Sn7SSe3Te3 (space group Cm, #8) / PET-OMat-S (machine-learned potential) / cell volume V (Z = 2) 839.9 Å³
ordered In0.2Ga0.8P (space group I-4m2, #119) / PET-OMat-S+D3(BJ) (machine-learned potential) / volume of the conventional unit cell 423.7 Å³ / number of atoms in the cell 20 / volume per atom 21.19 Å³
AlIn2AuO6 (space group P-1, #2) / GGA-PBEsol / unit-cell volume 112.7 Å³ / number of atoms in the cell 10
CsCl-type thallium(I) iodide (space group Pm-3m, #221) / optB86b-vdW / unit-cell volume (Z = 1) 73.74 Å³ / volume per atom 36.87 Å³